monoclinic IrSn3Ge in C2/m by DFT (r2SCAN) -> formation energy relative to the convex hull 131 meV/atom, cohesive energy per atom 4.21 eV/atom, total density of states (TDOS) at E_F 0.27 per eV per atom, band value of the electronic specific heat coefficient 3.15 mJ/(mol K²), density 9.18 g/cm^3, E_form (SOC) -0.040 eV/atom
tetragonal CaSn2Ge in P4/mmm by DFT (r2SCAN) -> formation energy relative to the convex hull 144 meV/atom, cohesive energy per atom 3.39 eV/atom, total density of states (TDOS) at E_F 0.29 per eV per atom, band value of the electronic specific heat coefficient 2.76 mJ/(mol K²), density 5.95 g/cm^3, E_form (SOC) -0.270 eV/atom
tetragonal La2Ir4ZnSn3 in P-4m2 by DFT (r2SCAN) -> formation energy relative to the convex hull 30 meV/atom, cohesive energy per atom 5.39 eV/atom, total density of states (TDOS) at E_F 0.64 per eV per atom, band value of the electronic specific heat coefficient 15.1 mJ/(mol K²), density 11.49 g/cm^3, E_form (SOC) -0.619 eV/atom
monoclinic BaPdScSe3 in P21/m by r2SCAN+rVV10 -> formation energy relative to the convex hull 59 meV/atom, cohesive energy per atom 4.83 eV/atom, total density of states (TDOS) at E_F 0.44 per eV per atom, band value of the electronic specific heat coefficient 6.18 mJ/(mol K²), density 5.81 g/cm^3